Calculated properties

VNiSi (space group F-43m) by LDA (VWN) (remark: another spin order may be lower) -> magnetic moment per formula unit 0.8 μB
CuFeAtO$_6$ (space group P4$_2$nm, No. 102) by r2SCAN+U -> magnetic moment 0.00 μB per formula unit
Co$_2$Pd (space group Immm, No. 71) by DFT (PBEsol) (remark: another spin order may be lower) -> net moment 3.79 μB/formula unit
PtB$_2$S$_4$ (space group I4/m, No. 87) by r2SCAN meta-GGA -> total spin moment per formula unit 0.00 μB
La$_2$Ir$_2$Cd (space group C2/c, No. 15) by r2SCAN meta-GGA -> net magnetic moment 0.00 μB/formula unit
Ag$_5$I$_4$Br (space group Immm, No. 71) by r2SCAN+rVV10 -> magnetic moment 0.00 μB/formula unit
MgHf$_3$N$_4$ (space group Pm$\bar{3}$m, No. 221) by r2SCAN meta-GGA -> net magnetic moment 0.00 μB per formula unit
BeAl3As3Se (space group Pmn21) by HSEsol -> magnetic moment per formula unit 0.00 μB